## ScIn2N3 [#44]
PET-OMAD-S (machine-learned potential) results
volume of the conventional unit cell: 180.7 Å³
number of atoms in the cell: 12